DFT results

C28H24N2O4S4 [P-1], at 2 GPa
functional: LDA
theoretical smallest direct gap: 1.183 eV

SnB2S4 [P21/c]
functional: r2SCAN
formation energy relative to the convex hull: 19 meV/atom
crystal binding energy relative to isolated atoms: 4.40 eV per atom
ρ: 3.39 g/cc
energy of formation including the spin-orbit interaction: -0.473 eV per atom

Sr8MgMn6O20 [P1, triclinic]
functional: r2SCAN+U
volume: 13.0 A^3/atom

InSiSe3 [C2/m, monoclinic], (20-1) facet, terminated by Se over Se and In
functional: r2SCAN+rVV10
half the trace of the surface stress tensor (tensile positive): -0.1 N/m